{"formula": "Cr2B", "sg": "Fddd", "case": "dilute Mn solute", "xc": "r2SCAN", "remark": "it replaces Cr", "solution energy at the solubility limit [eV]": 0.04, "change in volume on solute incorporation [Å³ per solute atom]": 0.9, "impurity magnetic moment [Bohr magnetons]": 2.1}
{"formula": "ε-CoSi", "case": "dilute-limit Ga incorporation", "xc": "r2SCAN", "remark": "it replaces Si", "solution energy at the solubility limit [eV]": 0.23, "change in volume on solute incorporation [Å³ per solute atom]": 3.0}
{"formula": "La5Ru3Al2", "sg": "I2_13, No. 199", "case": "dilute-limit Hf incorporation", "xc": "r2SCAN", "remark": "it replaces La", "solution energy at the solubility limit [eV]": 1.11, "change in volume on solute incorporation [Å³ per solute atom]": -8.0}
{"formula": "Mg5Pd2", "sg": "P6_3/mmc, No. 194", "case": "dilute-limit Zr incorporation", "xc": "r2SCAN", "remark": "it replaces Mg", "solution energy at the solubility limit [eV]": 0.36, "change in volume on solute incorporation [Å³ per solute atom]": 4.8}
{"formula": "epsilon-TaN", "sg": "P-62m, No. 189", "case": "dilute-limit Mn incorporation", "xc": "r2SCAN", "remark": "it replaces Ta", "solution energy at the solubility limit [eV]": 0.44, "change in volume on solute incorporation [Å³ per solute atom]": -1.5, "impurity magnetic moment [Bohr magnetons]": 3.3}
{"formula": "Ti3AlC2 MAX phase", "case": "dilute substitutional O on the C site", "xc": "r2SCAN", "solution energy at the solubility limit [eV]": -0.26, "change in volume on solute incorporation [Å³ per solute atom]": -2.4}
{"formula": "D019 Co3Pt", "sg": "P6_3/mmc, No. 194", "case": "dilute-limit Sb incorporation", "xc": "r2SCAN", "remark": "it replaces Pt", "solution energy at the solubility limit [eV]": 1.33, "change in volume on solute incorporation [Å³ per solute atom]": 4.6}
{"formula": "Zr2Ga3", "sg": "Fdd2, No. 43", "case": "dilute-limit Sn incorporation", "xc": "r2SCAN", "remark": "it replaces Ga", "solution energy at the solubility limit [eV]": 0.41, "change in volume on solute incorporation [Å³ per solute atom]": 7.7}
{"formula": "D023-ZrGa3", "case": "dilute-limit Mo incorporation", "xc": "r2SCAN", "remark": "it replaces Zr", "solution energy at the solubility limit [eV]": 1.05, "change in volume on solute incorporation [Å³ per solute atom]": -8.7}
{"formula": "Ce3In", "sg": "Pm-3m, No. 221", "case": "dilute-limit Cu incorporation", "xc": "r2SCAN", "remark": "it replaces Ce", "solution energy at the solubility limit [eV]": 0.94, "change in volume on solute incorporation [Å³ per solute atom]": -23.3}
{"formula": "Y3Ag2Al7", "sg": "R-3m", "case": "dilute Ru solute", "xc": "r2SCAN", "remark": "it replaces Al", "solution energy at the solubility limit [eV]": 0.60, "change in volume on solute incorporation [Å³ per solute atom]": -4.4}
{"formula": "V8C7", "sg": "P4_332, No. 212", "case": "dilute substitutional Ba on the vanadium site", "xc": "r2SCAN", "solution energy at the solubility limit [eV]": 9.08, "change in volume on solute incorporation [Å³ per solute atom]": 14.9}